Crystal, Symmetry, Method, Remark, Result
Al2 B1 Lu1 Os2, #123, GGA-PBEsol, doubtful, cell volume V (6 atoms) 92.74 Å³; volume per atom 15.46 Å³
Hf6 O16 Sn1 Zr1, #111, r2SCAN meta-GGA, -, cell volume V 336.5 Å³; number of formula units Z 1; volume per atom 14.02 Å³
Al2 Ge1 O6 Zn1, #187, GGA-PBEsol, -, cell volume V (Z = 1) 103.8 Å³
Hg1 S2 Zn1, #8, GGA-PBE, -, cell volume V 559.8 Å³; number of formula units Z 6; volume per atom 23.33 Å³
Lu1 P1 Se1, #62, r2SCAN meta-GGA, -, cell volume V 240.6 Å³; number of atoms in the cell 12
Rb2NaLiZn2Se4, C222, vdW-DF2, -, cell volume V 558.8 Å³; number of atoms in the cell 20; volume per atom 27.94 Å³
N3 Sc2 Y1, #71, GGA-PBE, -, cell volume V (12 atoms) 151.6 Å³
MgPbF4, Pmn21, rev-vdW-DF2, -, cell volume V 157.0 Å³; number of formula units Z 2; volume per atom 13.09 Å³
AlB2-type VB₂, #191, GGA-PBE, -, cell volume V (3 atoms) 23.52 Å³
Mg1 S3 Te1 Zn3, #156, r²SCAN+rVV10, -, cell volume V (8 atoms) 178.1 Å³; volume per atom 22.26 Å³
Ag1 Au1 Ba2 Lu2 Se2 Te4, #38, PET-OMAD-S (machine-learned potential), -, cell volume V (Z = 2) 685.5 Å³
Mg4 Pb2 S1 Se5, #12, PBE0+SOC, -, cell volume V 547.3 Å³; number of formula units Z 2
Cu5 Sn1, #65, MACE-MPA-0 (machine-learned potential), -, cell volume V (Z = 2) 163.2 Å³
Pd6B, Fddd, r2SCAN meta-GGA, -, cell volume V 784.6 Å³; number of formula units Z 8; volume per atom 14.01 Å³
Br1 Cs1 F1 I1, #139, HSE06 hybrid DFT, -, cell volume V 592.6 Å³; number of formula units Z 4; volume per atom 37.04 Å³
B2 Os1 V2, #59, r2SCAN meta-GGA, -, cell volume V 199.6 Å³; number of formula units Z 4; volume per atom 9.980 Å³
Fe1 Li1 O6 Y2, #148, r²SCAN+U, -, "cell volume V (hexagonal axes, Z = 3) 311.4 Å³"
MgLi2SnS4, I-42m, MACE-MPA-0 (machine-learned potential), -, cell volume V (16 atoms) 360.2 Å³
Ge1 S6 Si1 Sn1, #9, GGA-PBE, -, cell volume V (Z = 4) 926.6 Å³
In3 Zr5, #65, GGA-PBEsol, -, cell volume V 343.7 Å³; number of atoms in the cell 16; volume per atom 21.48 Å³
Ag1 Ge2 Te3, #15, r2SCAN meta-GGA, -, cell volume V 614.6 Å³; number of formula units Z 4
Cu2 Ge3 Sr3, #63, r2SCAN meta-GGA, -, cell volume V 785.0 Å³; number of formula units Z 4
V3Re3FeSi, R3m, r2SCAN meta-GGA, -, cell volume V (hexagonal axes) 313.4 Å³; number of formula units Z 3
Al5 Co2 Ir1 Ni2, #12, GGA-PBEsol, -, cell volume V 239.1 Å³; number of formula units Z 2
P1 V1, #63, r2SCAN meta-GGA, -, cell volume V (Z = 4) 101.1 Å³
Co3 Cu3 Fe1 O8, #166, PBE+U, -, "cell volume V (hexagonal axes, 45 atoms) 586.8 Å³"
In1 Na1 O4 Sn1, #91, HSE06 hybrid DFT, -, cell volume V (Z = 4) 381.4 Å³; volume per atom 13.62 Å³
P2 V1, #191, GGA-PBEsol, -, cell volume V 37.72 Å³; number of atoms in the cell 3; volume per atom 12.57 Å³
As4 La1 Sc3 Se4, #6, PET-MAD-S 1.6 (machine-learned potential), -, cell volume V (Z = 1) 258.5 Å³
Ce2 Ga3 Ni4, #12, r2SCAN meta-GGA, -, cell volume V (Z = 2) 304.6 Å³
rutile NbO₂, -, GGA-PBEsol, -, cell volume V (6 atoms) 69.93 Å³
Al3 Pt2, #164, r²SCAN-L, -, cell volume V (Z = 1) 80.20 Å³